Formula & Space group & Functional & Unit cell volume [Å³] & Number of atoms in the cell \\
\hline
orthorhombic TiTaAl$_{4}$ & Amm2, No. 38 & PET-MAD-S 1.6 (machine-learned potential) & 188.7 & 12 \\